InAlP2 (space group Cm); GFN1-xTB (tight binding); volume of the unit cell: 570.0 Å³; number of formula units Z: 6
ordered Ge0.875Sn0.125 (space group Cm); HSE; unit cell volume (16 atoms): 390.1 Å³
Ba2Ag3In6 (space group P-62m); r²SCAN; cell volume (Z = 1): 306.0 Å³
cubic perovskite cesium calcium chloride (space group Pm-3m); GGA-PBE; unit cell volume: 163.3 Å³; number of atoms in the cell: 5
Ba3Zr2HfO9 (space group P4/mmm); SevenNet-0 (machine-learned potential); volume of the conventional unit cell: 228.2 Å³; number of formula units Z: 1
NbVNi (space group Amm2); GGA-PBE; cell volume V: 338.4 Å³; number of formula units Z: 8
Zr3Ti2Ir3 (space group P63/mcm); r²SCAN; unit cell volume (16 atoms): 285.4 Å³
PbSn4O9 (space group C2); HSE; unit cell volume: 440.5 Å³; number of atoms in the cell: 28; volume per atom: 15.73 Å³
LaAg2Zn4 (space group I4/mmm); r²SCAN; volume of the unit cell (14 atoms): 253.0 Å³
HgV4O8 (space group I4/m); r²SCAN; volume of the conventional unit cell: 292.2 Å³; number of formula units Z: 2
CdMnTe2 (space group P4/mmm); GGA-PBE (remark: not the ground state); unit-cell volume: 107.1 Å³; number of formula units Z: 1
RhBe (space group P213); r²SCAN; unit-cell volume (Z = 4): 88.08 Å³
HgPb2Cl4 (space group C2/m); HSE; unit cell volume: 560.2 Å³; number of formula units Z: 2
Gd5Bi3 (space group P63/mcm); r²SCAN; unit cell volume: 483.4 Å³; number of atoms in the cell: 16
K2CuGaP2 (space group Ibam); r²SCAN+rVV10; unit cell volume (Z = 4): 514.8 Å³
LiCa2AsO (space group P4/mmm); r²SCAN; unit-cell volume: 89.60 Å³; number of formula units Z: 1; volume per atom: 17.92 Å³
P2Te3 (space group C2/m); DFT-LDA; volume of the unit cell: 510.7 Å³; number of formula units Z: 4; volume per atom: 25.54 Å³
Hf4S5Te3 (space group Pm); PBE+D3(BJ); unit cell volume: 295.6 Å³; number of formula units Z: 1; volume per atom: 24.64 Å³
LiBN (space group Immm); r²SCAN+rVV10; cell volume: 109.1 Å³; number of atoms in the cell: 12
ScAsTe (space group P4/nmm); GGA-PBEsol; unit-cell volume (6 atoms): 128.1 Å³
matlockite-type BaFCl (space group P4/nmm); GGA-PBE; volume of the unit cell (Z = 2): 145.0 Å³
HfZr3Au4Al4 (space group Imm2); MACE-MPA-0 (machine-learned potential); unit cell volume: 445.6 Å³; number of formula units Z: 2
In2Ga2Al2P3Sb2As (space group P1); PET-OMat-S (machine-learned potential); unit cell volume (12 atoms): 311.9 Å³; volume per atom: 25.99 Å³
Ir3Zn4 (space group R-3m); r²SCAN; cell volume (hexagonal axes): 311.2 Å³; number of formula units Z: 3; volume per atom: 14.82 Å³